Simulation summary

compound	symmetry	functional	E above hull [meV/atom]	E_coh [eV atom⁻¹]	total DOS at the Fermi energy [per eV per atom]	band value of the electronic specific heat coefficient [mJ/(mol K²)]	ρ_calc [g/cm3]
InTi3S6	R-3	r2SCAN	38	4.80	0.38	9.1	3.22
LaFe2SiN	Cmcm	r2SCAN	78	5.29	0.08	1.00	6.50
CaMgPd2Ge2	P-3m1	r2SCAN	10	3.98	0.43	6.12	6.18
ZrMoSi	I4/mmm	r2SCAN	86	6.01	0.47	3.33	6.94